DFT results

IrPdPt6 in P4/mmm; r2SCAN; mean Bader basin volume (Ir): 14.8 Å³; mean Bader basin volume (Pd): 13.7 Å³; mean Bader basin volume (Pt): 15.4 Å³
La1 Ru1 Y3 in Cm, no. 8; r2SCAN; magnetisation: 0.005 T; spin polarisation at Fermi level: 5 %
Ir1 Mg4 Ru1 Si2 in P-6m2, no. 187; r2SCAN; permittivity at 633 nm (ε1): 1.3; permittivity at 633 nm (ε2): 11
Pd1 Sc2 Zn1 in P4/mmm, no. 123; r2SCAN; colour CIELAB (L*): 72; colour CIELAB (a*): 4; colour CIELAB (b*): 8; colour CIELAB (C*): 9
Co1 Cs2 F4 in I4/mmm, no. 139; r2SCAN+U shifted to the HSE06 gap; refractive index at long wavelengths: 1.56; electronic permittivity: 2.44; refractive index at 589 nm: 1.57; birefringence at long wavelengths: 0.003; birefringence at 589 nm: 0.003; Abbe number: 75
O1 Sn1 Ti2 in Cmmm, no. 65; HSE06; lowest optical phonon at the zone centre (negative if imaginary): 94.29 cm⁻¹
LuBi(BO3)2 in R-3; r2SCAN shifted to the HSE06 gap + spin-orbit coupling; onset of direct absorption at 1 per μm: 4.45 eV; calculated onset above band gap: 0.12 eV; onset of direct absorption at 10 per μm: 4.46 eV; direct absorption at 589 nm: 0.00 per μm; efficiency of an ideal solar cell 0.5 μm thick by direct absorption: 0.0 %
CaAu2 in P6/mmm; r2SCAN; interband ε2 (3 eV): 8.9; interband ε2 (5 eV): 4.3